DFT results

| Crystal | Symmetry | Theory | Remark | Mixing enthalpy with respect to Cmcm FrAgS and Cmcm FrAuS [meV/atom] |
|---|---|---|---|---|
| Fr2AgAuS2 | No. 12 | HISS+SOC | doubtful: it includes the strain energy of another functional's geometry | -1.797 |